Compound, Symmetry, Functional, Remark, Total magnetic moment [μB/formula unit]
Pd3NaB, No. 191, DFT (r2SCAN), -, 0.00
ZnCo2Fe, No. 225, DFT (r2SCAN), -, 5.53
Np3PaRb4Te8, No. 166, r2SCAN+rVV10, -, 14.00
Pd2ScY, No. 225, DFT-PBE, -, 0.00
RuFrCl4F2, No. 2, hybrid DFT (HSE06), not the ground state, 3.00
NiCo2As, No. 82, DFT-PBE, another spin order may be lower, 1.07
Rh2MgCaO5, No. 55, DFT (r2SCAN), -, 0.00
MnPrB4, No. 55, DFT (r2SCAN), 4f moments left out, 0.00
AlTlAs2O6, No. 147, r2SCAN+rVV10, -, 0.00
Ba3Ni2O6, R-3c, r2SCAN+U, the magnetic order is undecided, 2.00
Zr2CuO5, No. 2, DFT (r2SCAN), -, 0.00
pertechnetyl fluoride, No. 14, r2SCAN+rVV10, -, 0.00
Na4CuF6, P-1, hybrid DFT (HSE06), -, 1.00
BaGe2V2O8, No. 164, DFT (r2SCAN), another spin order may be lower, 4.00
In10Tl2Ge3Te19, No. 5, r2SCAN+rVV10, -, 0.00
Al2InN3, No. 186, r2SCAN+rVV10, -, 0.00